Simulation summary

spin-polarised G₀W₀@HSE06 run on LaCu2O4 in C2/c, start: HSE06 finished: energy of the lowest unoccupied d state relative to the CBM (G0W0 on HSE06) = 0.00 eV